Computed values

Er6Pd2Si [P-62m] was studied in BEEF-vdW, where its cell volume V (9 atoms) equals 221.6 Å³ and its volume per atom equals 24.62 Å³.